Computed values

Ti2I3Br3 (Pm, no. 6) was studied in r²SCAN+U+rVV10, where its electron mass (along b) equals 3.1 m_e, its electron mass (along a) equals 19 m_e and its electron mass (normal to the ab plane) equals 39 m_e.
AgSnON (Pmc21, no. 26) was studied in HSE06, where its energy of formation equals -0.21 eV per atom.
Within r²SCAN+U, MgNiPdF6 (P42nm, no. 102) is found to have a volume of 12.0 Å³ per atom.
Within HSE06+SOC, hole transport in SrHgO2 (R-3m, no. 166) is found to have a Seebeck coefficient at 300 K (doping 1e+18 per cm³) of 578 μV/K, a Seebeck coefficient at 300 K (doping 1e+19 per cm³) of 382 μV/K, a Seebeck coefficient at 300 K (doping 1e+20 per cm³) of 206 μV/K and a Seebeck coefficient at 300 K (doping 1e+21 per cm³) of 106 μV/K.